DFT results

Within r2SCAN+rVV10, GaCm$_3$Br$_3$ [#221] is found to have a total magnetic moment of 0.00 μB per formula unit.